formula	symmetry	method	remark	result
HfSiC₂	R3m	PET-OMAD-S (machine-learned potential)	-	unit cell volume (hexagonal axes) 156.5 Å³; number of formula units Z 3
NaNbS₂	P6₃/mmc	GGA-PBE	-	cell volume 144.8 Å³; number of atoms in the cell 8
Au₆In	P4/mmm	SOGGA	-	volume of the conventional unit cell 129.7 Å³; number of formula units Z 1; volume per atom 18.53 Å³
NaCd2GaO4	I-42m	r²SCAN+rVV10	doubtful: it relaxed to a cell whose proportions differ from the given one's by over 8%	unit cell volume (16 atoms) 226.2 Å³
L12 AuCu₃	Pm3̄m	PET-OMat-S (machine-learned potential)	-	unit cell volume 53.53 Å³; number of atoms in the cell 4
SiC (carborundum)	P3̄m1	r²SCAN	-	volume of the conventional unit cell 168.0 Å³; number of atoms in the cell 16
CaY2Au2CuIn3	Amm2	r²SCAN	-	unit cell volume (18 atoms) 399.5 Å³; volume per atom 22.19 Å³
CaCd₄La	F4̄3m	GGA-PBEsol	-	cell volume V 591.4 Å³; number of formula units Z 4; volume per atom 24.64 Å³
Ni₇Ag	Fmm2	EAM (force field)	-	cell volume V (Z = 4) 382.2 Å³; volume per atom 11.94 Å³
AgS2	Pa-3	r²SCAN+rVV10	-	volume of the conventional unit cell (Z = 4) 233.5 Å³
NiPtBe₂	P4/mmm	r²SCAN	-	cell volume (4 atoms) 40.20 Å³
Cs₃Rb₂BaI₆	C2/m	r²SCAN+rVV10	-	volume of the unit cell 1219 Å³; number of atoms in the cell 24
RuIn₃	P4₂/mnm	PET-OMAD-S (machine-learned potential)	-	volume of the conventional unit cell (Z = 4) 352.1 Å³; volume per atom 22.01 Å³
Nb₂O₅ (diniobium pentoxide)	Pbam	SevenNet-l3i5 (machine-learned potential)	-	unit cell volume 260.8 Å³; number of formula units Z 2
Cd₂Pb₃Sn₃S₈	Pmm2	GGA-PBEsol	-	unit cell volume (16 atoms) 373.5 Å³
Ga₄As₃Bi	P4̄3m	HSE	-	unit cell volume 200.2 Å³; number of atoms in the cell 8